r2SCAN+rVV10 with HSE06 band edges run on AuO3Se [#2], fluorine atom occupying an oxygen lattice site, on the 2i (0.39, 0.06, 0.82) site finished: transition level ε(+/0) measured from the VBM = 1.17 eV, transition level ε(+/0) measured down from the CBM = 1.11 eV, transition level ε(0/-) measured from the VBM = 1.58 eV, transition level ε(0/-) measured down from the CBM = 0.70 eV